First-principles data

Compound	Space group	Theory	Result
Mn$_2$GaCr$_3$S$_8$	R$\bar{3}$m, #166	r2SCAN	rms displacement along one axis at 298 K (Mn) 0.090 Å; rms displacement along one axis at 298 K (Ga) 0.093 Å; rms displacement along one axis at 298 K (Cr) 0.076 Å; rms displacement along one axis at 298 K (S) 0.082 Å
Pb$_2$UO$_2$(PO$_4$)$_2$	P$\bar{1}$, #2	r2SCAN	rms displacement along one axis at 298 K (Pb) 0.117 Å; rms displacement along one axis at 298 K (U) 0.085 Å; rms displacement along one axis at 298 K (P) 0.088 Å; rms displacement along one axis at 298 K (O) 0.121 Å
Ca$_2$Mo$_3$O$_8$	P$\bar{1}$, #2	r2SCAN+U	rms displacement along one axis at 298 K (Ca) 0.082 Å; rms displacement along one axis at 298 K (Mo) 0.069 Å; rms displacement along one axis at 298 K (O) 0.084 Å
Mg2Te3O8	C2/c	r2SCAN	rms displacement along one axis at 298 K (Mg) 0.087 Å; rms displacement along one axis at 298 K (Te) 0.083 Å; rms displacement along one axis at 298 K (O) 0.098 Å